Calculated properties

Task: estimate the r²SCAN result for CoRuS4 (space group No. 14).
Answer: resistivity–mean free path product along the worst axis 276 ×10⁻¹⁶ Ω m² and current spin polarisation P 100 %

Task: estimate the r²SCAN result for Ag2Cu3Zn4 (space group No. 12).
Answer: resistivity–mean free path product along the worst axis 8.73 ×10⁻¹⁶ Ω m²

Task: estimate the r²SCAN result for GaRh2Y (space group No. 123).
Answer: resistivity–mean free path product along the worst axis 38.6 ×10⁻¹⁶ Ω m²

Q: What does r²SCAN give for Ca2Ga4GeZn3 (space group No. 115)?
A: The resistivity–mean free path product along the worst axis is 110 ×10⁻¹⁶ Ω m².